Calculated properties

## MgBe₂Br₆ (Pmm2, No. 25)
rev-vdW-DF2 results
total spin moment: 0.00 μB/formula unit